Calculated properties

Task: estimate the r2SCAN meta-GGA result for BaMgZn2Al (001) in I-4m2 (top layer half a plane of Ba, then Zn).
Answer: work function φ 1.82 eV

Task: estimate the DFT (PBEsol) result for Rh2Ni (010) in Pmmn (9.2 Å thick).
Answer: work function φ 5.17 eV

Task: estimate the r²SCAN+SOC result for RuBiAs (010) in P21/c (12.9 Å thick).
Answer: work function φ 4.50 eV

Task: estimate the r2SCAN meta-GGA result for Nb4FeP (110) in P4/mcc (top layer Nb, then FeP).
Answer: work function φ 3.83 eV

Task: estimate the HISS result for Ti5In2Bi (100) in I4/mmm (10.4 Å thick).
Answer: work function φ 4.20 eV

Q: What does r2SCAN meta-GGA give for the (101) surface of Lu6Ni2Ga in Immm (no spin)?
A: The work function φ is 3.72 eV.

Q: What does HSE06 hybrid DFT give for Hf5NbRu6 (001) in Immm (20.3 Å thick)?
A: The work function φ is 4.34 eV.

Q: What does r2SCAN meta-GGA give for the (001) surface of MnAu5Cu6 in Immm (17.8 Å film)?
A: The work function φ is 4.72 eV.

Q: What does r2SCAN meta-GGA give for Fe8Co2Ga (101) in C2/m?
A: The work function φ is 3.89 eV.

Q: What does r2SCAN meta-GGA give for Cr3AlB4 (010) in Pmmm (top layer Cr2B2, then CrAlB2)?
A: The work function φ is 4.86 eV.

Task: estimate the r2SCAN meta-GGA result for La6Co13Sn (101) in I4/mcm (top layer Co, then La).
Answer: work function φ 3.00 eV

Q: What does r²SCAN+rVV10 give for Sb16Te3 (10-14) in R-3m (top layer Te, then Sb)?
A: The work function φ is 4.35 eV.